DFT results

Ce3 O8 Pu1 [No. 166] by r2SCAN+U => site moments (Pu) 3.65 μB
Ac2 Cr1 In1 S6 [No. 14] by r2SCAN meta-GGA => site moments (Cr) 2.76 μB
Cs2NaAmCl6 [Fm-3m] by r2SCAN+rVV10 => site moments (Am) 5.71 μB
C$_{14}$H$_{16}$FeN$_{2}$O$_{6}$ [No. 14] by r2SCAN+rVV10 => site moments (Fe) 3.54 μB
Ba2 F2 S3 V1 [No. 62] by r2SCAN meta-GGA => site moments (V) 0.96 μB
K1 O8 Ru2 Sr1 [No. 12] by r2SCAN meta-GGA => site moments (Ru) 0.60 μB
Au1 Mg2 Sr8 [No. 12] by r2SCAN meta-GGA => site moments (Mg) 0.03 μB
Ba1 Cr1 O6 Sn1 Sr1 [No. 216] by r2SCAN+U => site moments (Cr) 1.73 μB
As2 Ba2 Fe1 O6 [No. 12] by r2SCAN+U => site moments (Fe) 3.44 μB
P1 Ru1 Ta1 [No. 189] by r2SCAN meta-GGA => site moments (Ta) 0.08 μB, site moments (Ru) 0.13 μB
Ce1 Cs1 F4 [No. 62] by r2SCAN+U => site moments (Ce) 0.94 μB
Al1 Co1 Nb6 [No. 200] by r2SCAN meta-GGA => site moments (Co) 1.38 μB